Calculated properties

We ran LAK on BaSrTi2O6 (Fm-3m) and found that its cell volume (40 atoms) is 505.6 Å³.

We ran DFT (r2SCAN) on cubic La4Pb3 (I-43d) and found that its cell volume (Z = 4) is 978.9 Å³ and its volume per atom is 34.96 Å³.

We ran r2SCAN-L on Nb3Cr2Mo4 (P-3m1) and found that its cell volume is 139.7 Å³, its number of formula units Z is 1 and its volume per atom is 15.52 Å³.

When Ag4SiGeTe6 (Cm) is calculated with DFT (PBEsol), the cell volume is 717.4 Å³ and the number of atoms in the cell is 24.

We ran DFT-LDA on TiSeS4 (P2/m) (remark: doubtful: it relaxed to a cell whose proportions differ from the given one's by over 8%) and found that its cell volume is 112.4 Å³ and its number of formula units Z is 1.

When TaNiGa (Cmcm) is calculated with r2SCAN+rVV10, the cell volume is 328.1 Å³, the number of formula units Z is 8 and the volume per atom is 13.67 Å³.

We ran SevenNet-0 (machine-learned potential) on trigonal Na2TiF6 (P-31m) and found that its cell volume is 121.2 Å³ and its number of formula units Z is 1.

We ran DFT (r2SCAN) on hexagonal V3C2P (P6_3/mmc) and found that its cell volume is 123.7 Å³, its number of formula units Z is 2 and its volume per atom is 10.31 Å³.

We ran GFN1-xTB (tight binding) on orthorhombic SiGe (Ama2) and found that its cell volume (16 atoms) is 369.7 Å³ and its volume per atom is 23.10 Å³.

We ran RPBE on C15 NbCo2 (Fd-3m) and found that its cell volume is 311.3 Å³, its number of formula units Z is 8 and its volume per atom is 12.97 Å³.

We ran N12 on CsRbPtC2 (P3m1) and found that its cell volume (5 atoms) is 138.8 Å³ and its volume per atom is 27.75 Å³.

When monoclinic WMoS3Se (Pm) is calculated with MACE-MPA-0+D3(BJ) (machine-learned potential), the cell volume is 110.4 Å³, the number of formula units Z is 1 and the volume per atom is 18.39 Å³.

When rhombohedral TiSi3C4 (R3m) is calculated with hybrid DFT (HSE06), the cell volume (hexagonal axes, Z = 3) is 262.4 Å³.

We ran DFT (r2SCAN) on triclinic Na4WSe4S (P-1) and found that its cell volume (Z = 2) is 566.8 Å³ and its volume per atom is 28.34 Å³.

When HfZrNi2Au2Al2 (P3m1) is calculated with DFT (r2SCAN), the cell volume (8 atoms) is 130.6 Å³.

We ran r2SCAN+rVV10 on trigonal Na2TeI6 (P-31c) and found that its cell volume (Z = 2) is 691.7 Å³.

We ran SevenNet-0 (machine-learned potential) on trigonal MnFePd (P3m1) (remark: not the ground state) and found that its cell volume (Z = 1) is 38.14 Å³.

We ran GFN1-xTB (tight binding) on monoclinic Ti6CN5 (C2/m) and found that its cell volume is 223.7 Å³ and its number of atoms in the cell is 24.

When GaP is calculated with PBE+D4, the cell volume (8 atoms) is 161.8 Å³ and the volume per atom is 20.22 Å³.

We ran DFT (PBE) on orthorhombic AuGa (Pnma) and found that its cell volume (Z = 4) is 147.5 Å³ and its volume per atom is 18.44 Å³.

When rhombohedral CuAlTe2 (R-3m) is calculated with DFT (PBEsol), the cell volume (hexagonal axes) is 336.5 Å³, the number of atoms in the cell is 12 and the volume per atom is 28.04 Å³.

We ran DFT (PBE) on hexagonal GdAuIn (P-62m) and found that its cell volume is 214.4 Å³ and its number of atoms in the cell is 9.

When trigonal Sr3Ta2HfO9 (P-3m1) is calculated with revTPSS, the cell volume is 202.2 Å³ and the number of atoms in the cell is 15.

When tetragonal YScAs (P4/nmm) is calculated with DFT (PBEsol), the cell volume (Z = 2) is 128.8 Å³ and the volume per atom is 21.47 Å³.